Calculated properties

Crystal, Symmetry, Theory, Result
tetragonal VWRu, P4/nmm, DFT (r2SCAN), atomic volume 14 A^3/atom
Ce5AcN6, C2/m, DFT (r2SCAN), calculated energy gap 0.0 eV